First-principles data

- Mg$_{3}$CdZn$_{2}$Se$_{6}$ (P3m1, trigonal): GGA-PBEsol conventional cell volume (12 atoms) 302.1 Å³
- In2GaP3 (P3m1): PET-OMAD-S (machine-learned potential) conventional cell volume (6 atoms) 141.9 Å³